Calculated properties

When holes in trigonal S4Se2W3 (space group P3m1, no. 156) is calculated with HSE06+SOC, the Seebeck coefficient at 600 K and a carrier concentration of 1e+18 cm⁻³ is 494 uV/K, the Seebeck coefficient at 600 K and a carrier concentration of 1e+19 cm⁻³ is 296 uV/K, the Seebeck coefficient at 600 K and a carrier concentration of 1e+20 cm⁻³ is 110 uV/K and the Seebeck coefficient at 600 K and a carrier concentration of 1e+21 cm⁻³ is 55 uV/K.
We ran HSE06+SOC on free carriers (electrons) in hexagonal La3P5Ti (space group P63/mcm, no. 193) and found that its Seebeck coefficient at 600 K and a carrier concentration of 1e+18 cm⁻³ is 12 uV/K, its Seebeck coefficient at 600 K and a carrier concentration of 1e+19 cm⁻³ is 12 uV/K, its Seebeck coefficient at 600 K and a carrier concentration of 1e+20 cm⁻³ is 13 uV/K and its Seebeck coefficient at 600 K and a carrier concentration of 1e+21 cm⁻³ is 21 uV/K.
When holes in sudovikovite (platinum(IV) selenide) is calculated with HSE06+SOC, the Seebeck coefficient at 600 K and a carrier concentration of 1e+18 cm⁻³ is -107 uV/K, the Seebeck coefficient at 600 K and a carrier concentration of 1e+19 cm⁻³ is -81 uV/K and the Seebeck coefficient at 600 K and a carrier concentration of 1e+20 cm⁻³ is 96 uV/K.
We ran HSE06+SOC on holes in triclinic Nb3S5 (space group P1, no. 1) and found that its Seebeck coefficient at 600 K and a carrier concentration of 1e+18 cm⁻³ is 17 uV/K, its Seebeck coefficient at 600 K and a carrier concentration of 1e+19 cm⁻³ is 24 uV/K, its Seebeck coefficient at 600 K and a carrier concentration of 1e+20 cm⁻³ is 75 uV/K and its Seebeck coefficient at 600 K and a carrier concentration of 1e+21 cm⁻³ is 48 uV/K.
We ran HSE06+SOC on holes in rhombohedral BaO24P6Zr4 (space group R-3, no. 148) (remark: The holes are so heavy that they may hop rather than move in bands, which the calculation assumes) and found that its Seebeck coefficient at 600 K and a carrier concentration of 1e+18 cm⁻³ is 826 uV/K, its Seebeck coefficient at 600 K and a carrier concentration of 1e+19 cm⁻³ is 628 uV/K, its Seebeck coefficient at 600 K and a carrier concentration of 1e+20 cm⁻³ is 430 uV/K and its Seebeck coefficient at 600 K and a carrier concentration of 1e+21 cm⁻³ is 231 uV/K.
When holes in scheelite-type thorium orthogermanate is calculated with HSE06+SOC, the Seebeck coefficient at 600 K and a carrier concentration of 1e+18 cm⁻³ is 826 uV/K, the Seebeck coefficient at 600 K and a carrier concentration of 1e+19 cm⁻³ is 627 uV/K, the Seebeck coefficient at 600 K and a carrier concentration of 1e+20 cm⁻³ is 429 uV/K and the Seebeck coefficient at 600 K and a carrier concentration of 1e+21 cm⁻³ is 235 uV/K.
We ran r2SCAN+SOC on free carriers (electrons) in trigonal Bi4GeSTe6 (space group P-3m1, no. 164) (remark: The undoped crystal's own electrons and holes change the coefficient by 10 μV/K or more up to 10¹⁹ per cm³ at 300 K, up to 10¹⁹ at 600 K and up to 10²⁰ at 900 K, and the second set's often at heavier doping and lower temperature too. Those values hang on the gap, and on giving electrons and holes the same relaxation time. r2SCAN can close a real gap. HSE06 gives these bands a gap of 0.06 eV) and found that its Seebeck coefficient at 600 K and a carrier concentration of 1e+19 cm⁻³ is -67 uV/K and its Seebeck coefficient at 600 K and a carrier concentration of 1e+20 cm⁻³ is -93 uV/K.
We ran r2SCAN+SOC on holes in lisiguangite (BiCuPtS3) (remark: The undoped crystal's own electrons and holes change the coefficient by 10 μV/K or more up to 10¹⁹ per cm³ at 600 K and up to 10²⁰ at 900 K, and the second set's often at heavier doping and lower temperature too. Those values, of which some even have their sign reversed, hang on the gap, and on giving electrons and holes the same relaxation time. r2SCAN usually makes a gap too narrow) and found that its Seebeck coefficient at 600 K and a carrier concentration of 1e+19 cm⁻³ is 446 uV/K, its Seebeck coefficient at 600 K and a carrier concentration of 1e+20 cm⁻³ is 308 uV/K and its Seebeck coefficient at 600 K and a carrier concentration of 1e+21 cm⁻³ is 134 uV/K.